Computed values

Compound  Space group  System  Functional  Remark  Result
Ra2ZrSnO6  Fm-3m  (001) biaxial strain, ε = +2%  DFT (PBEsol)  -  minimum optical phonon frequency ω_min at the Γ point (imaginary modes negative) 84.99 1/cm; average electronic part of the relative permittivity 4.835; orientationally averaged refractive index in the long-wavelength limit 2.199; birefringence (n_e − n_o) -0.001
MgYScPt2  I-4m2  (001) biaxial strain, ε = +0.5%  r2SCAN meta-GGA  -  minimum optical phonon frequency ω_min at the Γ point (imaginary modes negative) 61.47 1/cm
AgY2  P4/mmm  -  PET-MAD-S 1.6 (machine-learned potential)  -  minimum optical phonon frequency ω_min at the Γ point (imaginary modes negative) 58.23 1/cm
Pt6Ni5P  Immm  -  DFT (PBEsol)  -  minimum optical phonon frequency ω_min at the Γ point (imaginary modes negative) 62.97 1/cm
open-framework Si (Si24)  Cmcm  +2.25% shear strain between [010] and [001]  GFN1-xTB (tight binding)  -  minimum optical phonon frequency ω_min at the Γ point (imaginary modes negative) 46.60 1/cm
YSc3Al4Ge4  Cm  -  SevenNet-0 (machine-learned potential)  -  minimum optical phonon frequency ω_min at the Γ point (imaginary modes negative) 76.80 1/cm
In6P2AsSb3  P3m1  -  PET-OMat-S (machine-learned potential)  -  minimum optical phonon frequency ω_min at the Γ point (imaginary modes negative) 21.54 1/cm
LaIr3B  Pm-3m  -  PET-OMat-S (machine-learned potential)  -  minimum optical phonon frequency ω_min at the Γ point (imaginary modes negative) 55.40 1/cm
NiCu2  I4/mmm  constrained to the NiAu2 lattice  EAM (force field)  -  minimum optical phonon frequency ω_min at the Γ point (imaginary modes negative) 78.25 1/cm
KTe  Pbam  (001) biaxial strain, ε = -2.4%  DFT (PBEsol)  -  minimum optical phonon frequency ω_min at the Γ point (imaginary modes negative) 10.14 1/cm
Y2InSbO7  Ama2  constrained to the Y2InBiO7 lattice  DFT (PBEsol)  -  minimum optical phonon frequency ω_min at the Γ point (imaginary modes negative) 72.80 1/cm; average electronic part of the relative permittivity 4.534; orientationally averaged refractive index in the long-wavelength limit 2.129
Co4Al3Ge  P4/mmm  -  HISS  doubtful: the cells may be in different spin or electronic states, so their differences needn't come from the stated change  minimum optical phonon frequency ω_min at the Γ point (imaginary modes negative) -417.3 1/cm
HgZn2Te3  C2  -  r2SCAN meta-GGA  -  minimum optical phonon frequency ω_min at the Γ point (imaginary modes negative) 34.19 1/cm; isotropic average of the lattice thermal conductivity tensor at 300 K 1.061 W/m-K; orientation-averaged phonon thermal conductivity at 300 K for isotopically pure material 1.066 W/m-K
BaVF6  R-3m  -  r2SCAN meta-GGA  doubtful: the run may have ended in a false, metastable or unconverged electronic or spin state  minimum optical phonon frequency ω_min at the Γ point (imaginary modes negative) -724.4 1/cm
ZrTe2  R-3m  (0001) biaxial strain, ε = -0.5%  DFT-LDA  -  minimum optical phonon frequency ω_min at the Γ point (imaginary modes negative) 100.5 1/cm
δ-AuSn  P63/mmc  -  HSE06 hybrid DFT  -  minimum optical phonon frequency ω_min at the Γ point (imaginary modes negative) 52.24 1/cm
Bi6WO12  R-3  shear strain of +3% between the [1-100] and [11-20] directions  DFT (PBEsol)  -  minimum optical phonon frequency ω_min at the Γ point (imaginary modes negative) 65.97 1/cm; average electronic part of the relative permittivity 7.167; orientationally averaged refractive index in the long-wavelength limit 2.677
Mg4SnTe5  I4/mmm  -  DFT (PBEsol)  -  minimum optical phonon frequency ω_min at the Γ point (imaginary modes negative) 34.31 1/cm
TeSe3O8  Ama2  -1% strain applied along the [010] axis  r2SCAN+D3(BJ)  -  minimum optical phonon frequency ω_min at the Γ point (imaginary modes negative) 33.52 1/cm
wolframite-type NiMoO4  P2/c  -3% biaxial strain in the (001) plane  HSE06 hybrid DFT  not the ground state  minimum optical phonon frequency ω_min at the Γ point (imaginary modes negative) 98.38 1/cm
BaMg2Cu2  I4/mmm  -  r2SCAN meta-GGA  -  minimum optical phonon frequency ω_min at the Γ point (imaginary modes negative) 94.34 1/cm
TiMoN  P4/nmm  -  PET-MAD-S 1.6 (machine-learned potential)  -  minimum optical phonon frequency ω_min at the Γ point (imaginary modes negative) 151.1 1/cm
Zn7S3SeTe3  R3m  -  PET-OMat-S (machine-learned potential)  -  minimum optical phonon frequency ω_min at the Γ point (imaginary modes negative) 25.46 1/cm
TiV2Ru  F-43m  at a pressure of 6 GPa  PET-MAD-S 1.6 (machine-learned potential)  -  minimum optical phonon frequency ω_min at the Γ point (imaginary modes negative) 227.0 1/cm